Simulation summary

G0W0@HSE06 with spin-orbit coupling run on SrSn₂Sb₂ [R3̄m], start: HSE06 finished: margin of the class by G0W0 = 0.00 eV, inversion energy by G0W0 (negative if inverted) = 0.00 eV